Simulation summary

cubic Laves phase Ir<sub>2</sub>Y / SCAN / unit-cell volume: 419.3 Å³ / number of atoms in the cell: 24
tetragonal ZnMnSn intermetallic (space group P4/nmm) / r2SCAN (remark: not the ground state) / unit-cell volume (6 atoms): 109.5 Å³